BaAg2GeS3Se [#4], -3% biaxial strain in the (100) plane | HSE12 | calculated smallest direct gap: 1.927 eV
VNi4Al5 [#123] | r2SCAN meta-GGA | orbital-resolved DOS at EF for V 3d (eV⁻¹ per V atom): 0.64 | orbital-resolved DOS at EF for Ni 3d (eV⁻¹ per Ni atom): 0.40 | orbital-resolved DOS at EF for Al 3p (eV⁻¹ per Al atom): 0.19
Sr2Pd4BiSb3 [#115] | r2SCAN meta-GGA | ρ_calc: 8.15 g/cc
Ta2NbW3Mo6 [#71] | r2SCAN meta-GGA | number of electrons in occupied 4d states per Mo atom: 5.3 | DOS-weighted average of E − EF over occupied Mo 4d states: -2.49 eV
VS3O9 [#9] | r2SCAN+U | average V vibrational frequency ωav: 254 cm^-1 | average S vibrational frequency ωav: 570 cm^-1 | average O vibrational frequency ωav: 491 cm^-1
BaY2F8 [#123], at 300 K | r2SCAN meta-GGA | lattice component of thermal conductivity (κl): 4.5 W m⁻¹ K⁻¹ | κL (isotopically pure): 4.5 W m⁻¹ K⁻¹ | phonon thermal conductivity κph in grains of size 100 nm: 3.3 W m⁻¹ K⁻¹ | lattice thermal diffusivity αL: 2.1 mm²/s | constant-volume heat capacity: 2.18 MJ/(m³ K) | heat-capacity-weighted anharmonic linewidth-to-frequency ratio in percent: 4.2 [measured: BaY2F8 (monoclinic, C2/m): thermal conductivity = 3.5 W/(m K) (300 K)]
B-Ta2O5, carbon in an interstitial position, in the growth that favours it most | r2SCAN with HSE06 band edges | charge-state +1 formation energy (EF at the VB maximum): 2.08 eV | charge-state 0 formation energy (EF at the VB maximum): 5.02 eV | charge-state -1 formation energy (EF at the VB maximum): 8.81 eV | charge-state -2 formation energy (EF at the VB maximum): 12.76 eV
CsKTe [#166] | r2SCAN+D4 | conduction-band effective mass: 0.33 m_e
Ba6Au5Sb [Immm] | r2SCAN meta-GGA | Fermi-level density of states: 0.74 per eV per atom
MnP2O7 [P-1] | r2SCAN+U shifted to the HSE06 gap | RI (long-wavelength limit): 1.88 | electronic contribution to the dielectric constant: 3.54 | index of refraction at 589 nm: 1.95 | birefringence in the long-wavelength limit: 0.079 | 589 nm birefringence: 0.098 | reciprocal dispersive power: 15
ZrO2 [Pca21], C on O's site, site 4a at 0.13 0.43 0.36 | DD-RSH-CAM (remark: further charges may be stable) | transition level (0/-2) above Ev: 3.85 eV | transition level (0/-2) below Ec: 2.60 eV
Y6MgAg5 [Immm] | r2SCAN meta-GGA | orbital-resolved DOS at EF for Y 4d (eV⁻¹ per Y atom): 0.84 | orbital-resolved DOS at EF for Ag 4d (eV⁻¹ per Ag atom): 0.054
amorphous Sn68In18W8Zn6 oxide | r2SCAN+rVV10 (remark: a learned potential made the glass) | Cahill-Pohl lower limit to the thermal conductivity at 300 K: 0.92 W m⁻¹ K⁻¹ | Cahill–Pohl κ_min in the high-temperature limit: 1.0 W m⁻¹ K⁻¹ | longitudinal sound velocity: 4.97 km s⁻¹ | shear wave speed: 2.54 km s⁻¹
Ho2NiB4O10 [#14] | r2SCAN+U | net magnetisation without the 4f contribution: 2 μB per formula unit | magnetisation excluding the 4f contribution: 0.15 T
PdPtAg2 [#194] | r2SCAN meta-GGA | NN Ag–Ag separation: 2.80 angstrom | NN Pd–Pd separation: 2.80 angstrom | NN Pt–Pt separation: 2.80 angstrom
P2Te2O9 [Cc], C on O's site, site 4a at 0.07 0.09 0.17, in the growth that favours it most | r2SCAN with HSE06 band edges (remark: further charges may be stable) | charge-state +1 formation energy (EF at the VB maximum): 3.73 eV | charge-state 0 formation energy (EF at the VB maximum): 5.76 eV | charge-state -1 formation energy (EF at the VB maximum): 8.29 eV | charge-state -2 formation energy (EF at the VB maximum): 11.00 eV